| crystal | symmetry | method | result |
|---|---|---|---|
| cubic CaZrO3 | Pm-3m | revPBE | calculated smallest direct band-gap energy E<sub>g</sub>,dir 3.66 eV |
| NaRhTe<sub>2</sub> | #164 | r²SCAN+rVV10 | formation energy -0.69 eV/atom |